{"formula": "BeGeSb2", "sg": "I-42d, No. 122", "xc": "r2SCAN+rVV10", "mass-specific heat capacity at 300 K [J g⁻¹ K⁻¹]": 0.272}
{"formula": "barium gallium arsenide (BaGa2As2)", "sg": "P21/c, No. 14", "case": "arsenic-site tellurium (TeAs), site 4e at 0.24 0.68 0.05", "xc": "r2SCAN+rVV10 with HSE06 band edges", "remark": "further charges may be stable", "zero-phonon line for hole capture in charge state -1 [eV]": 1.50, "relaxation energy for hole capture in charge state -1 [eV]": 0.33, "mean phonon energy ħω for hole capture at q = -1 [meV]": 15, "HR factor S, lower limit (h⁺ capture, charge state -1)": 21.7, "classical nonradiative hole-trapping barrier (defect charge -1 before capture) [eV]": 1.01, "emission peak energy for radiative hole capture in charge state -1 [eV]": 1.16}
{"formula": "CaNi3Ga2", "sg": "P6/mmm", "xc": "r2SCAN", "(ρλ)_max (worst transport axis) [×10⁻¹⁶ Ω m²]": 40.5}
{"formula": "Ba2N2Te", "sg": "C2/m, No. 12", "xc": "r2SCAN+rVV10", "N-projected spin moment magnitude from a calculation with spin-orbit coupling [μB]": 0.23}
{"formula": "intermetallic Y3PdZn2", "sg": "P4/mmm, No. 123", "xc": "PBEsol", "formation energy [eV/atom]": -0.54}
{"formula": "Cu3Au(111) on Sn-ended CaSnO3(010) (orthorhombic perovskite structure)", "xc": "r2SCAN+rVV10", "interfacial separation [Å]": 1.92}
{"formula": "RaB2O4", "sg": "Pbcn", "xc": "r2SCAN", "hull distance [meV/atom]": 23, "cohesive energy per atom [eV/atom]": 6.43, "mass per unit volume [g cm⁻³]": 4.90, "formation enthalpy with spin-orbit coupling [eV/atom]": -2.828}
{"formula": "BaRb2P4O12", "sg": "I-4, No. 82", "xc": "r2SCAN", "in-plane (ab) hole effective mass [m₀]": 32, "effective mass of holes in the c direction [m₀]": 36}
{"formula": "intermetallic Y2RuNiZn", "sg": "Imm2, No. 44", "xc": "PBEsol", "θD from the mean sound velocity [K]": 287.8}
{"formula": "SnPO3F", "sg": "P21/c", "case": "interstitial Sn", "xc": "DD-RSH-CAM", "trap level Et − Ev (1-/2-) [eV]": 4.52, "trap depth Ec − Et (1-/2-) [eV]": 1.37}
{"formula": "SrCaCrF7", "sg": "Pnma", "case": "(001) surface, ending in Ca over 2 F, from the bulk band edges", "xc": "HSE06", "conduction band minimum below the vacuum level [eV]": 0.50}
{"formula": "Cs2Ni3VF12", "sg": "R-3m", "xc": "r2SCAN+U", "minimum vanadium–fluorine bond distance d_min [Å]": 1.84, "minimum nickel–fluorine bond distance d_min [Å]": 1.97, "minimum cesium–fluorine bond distance d_min [Å]": 3.03}